r2SCAN meta-GGA run on Sn2Y3Zn3 (Cmcm) finished: E_above_hull = 77 meV per atom, atomisation energy per atom = 3.49 eV per atom, DOS(EF) = 0.43 per eV per atom, γ_band = 8.08 mJ/(mol K²), density = 6.37 g/cc, formation energy per atom including spin-orbit coupling = -0.580 eV per atom
PBEsol+DMFT run on Ca2Co2N3 (C2/m), external pressure of 15 GPa finished: electronic specific-heat coefficient γ = 16.303 mJ/(mol K²)
r2SCAN meta-GGA run on Ga4Ir5Ti (P4/mmm) finished: E_above_hull = 94 meV per atom, atomisation energy per atom = 5.70 eV per atom, DOS(EF) = 0.44 per eV per atom, γ_band = 10.4 mJ/(mol K²), density = 15.15 g/cc, formation energy per atom including spin-orbit coupling = -0.514 eV per atom
r2SCAN meta-GGA run on Ba2Be2P4U (C2/m) finished: E_above_hull = 17 meV per atom, atomisation energy per atom = 4.44 eV per atom, DOS(EF) = 0.16 per eV per atom, γ_band = 3.51 mJ/(mol K²), density = 5.32 g/cc, formation energy per atom including spin-orbit coupling = -1.040 eV per atom